When Li2MnF4 (space group Fd-3m) is calculated with r2SCAN+U, the cell volume V is 600.9 Å³, the number of formula units Z is 8 and the volume per atom is 10.73 Å³.

We ran PBEsol on Mn2FeCo (space group Cm) and found that its cell volume V is 80.23 Å³ and its number of formula units Z is 2.

We ran PBEsol on AuCuAl2Se4 (space group I-4) and found that its cell volume V is 360.1 Å³ and its number of formula units Z is 2.

When Rb2MnI6 (space group Fm-3m) is calculated with AM05+U, the cell volume V is 1456 Å³, the number of formula units Z is 4 and the volume per atom is 40.46 Å³.

We ran PBEsol on SrZn2F6 (space group C2/m) and found that its cell volume V is 263.1 Å³ and its number of formula units Z is 2.

We ran PBE on LiFe2CuO6 (space group R32) (remark: not the ground state) and found that its cell volume V (hexagonal axes) is 275.1 Å³ and its number of formula units Z is 3.

We ran r2SCAN+rVV10 on In2GeSe2 (space group R3m) and found that its cell volume V (hexagonal axes) is 843.3 Å³ and its number of atoms in the cell is 30.

We ran r2SCAN on 2H-silver and found that its cell volume V is 34.59 Å³ and its number of atoms in the cell is 2.